{"compound": "NaCuNiSnO4", "space_group": "P2/m", "method": "DFT-r2SCAN", "B_0 [GPa]": 127}
{"compound": "TaAs2", "space_group": "C2/m", "method": "DFT-r2SCAN", "B_0 [GPa]": 144}
{"compound": "RbPdVS4", "space_group": "I4/mcm", "method": "r²SCAN+rVV10", "B_0 [GPa]": 20}
{"compound": "LuMgFe8B2", "space_group": "P6/mmm", "method": "DFT-r2SCAN", "B_0 [GPa]": 144}
{"compound": "NaCoAs", "space_group": "P4/nmm", "method": "r²SCAN+rVV10", "B_0 [GPa]": 52}
{"compound": "InGe2As", "space_group": "I-42d", "method": "DFT-r2SCAN", "B_0 [GPa]": 56}
{"compound": "SrNi4Sn12", "space_group": "Im-3", "method": "DFT-r2SCAN", "B_0 [GPa]": 75}
{"compound": "Sc5RuPd4", "space_group": "P4/mmm", "method": "DFT-HSE06", "B_0 [GPa]": 123}
{"compound": "PbGe12Si3", "space_group": "P3m1", "method": "GFN1-xTB (tight binding)", "B_0 [GPa]": 66}
{"compound": "CeAg2Ga", "space_group": "Fm-3m", "method": "DFT-PBEsol", "B_0 [GPa]": 89}
{"compound": "Cd4Se3S", "space_group": "P63mc", "method": "DFT-r2SCAN", "B_0 [GPa]": 53}
{"compound": "Cd3S2Te", "space_group": "P63mc", "method": "SevenNet-0 (machine-learned potential)", "B_0 [GPa]": 42}